Computed values

Task: estimate the r²SCAN result for NiBe7C2 (#139).
Answer: unit cell volume 147.4 Å³ and number of atoms in the cell 20

Task: estimate the r²SCAN+rVV10 result for Na3Pm2BiTe6 (C2/m).
Answer: unit cell volume 778.3 Å³ and number of atoms in the cell 24

Task: estimate the r²SCAN result for Au2ZnGa2 (#164).
Answer: unit cell volume 89.15 Å³ and number of formula units Z 1

Task: estimate the GFN1-xTB (tight binding) result for InAl3As3P (#38).
Answer: unit cell volume 362.6 Å³ and number of formula units Z 2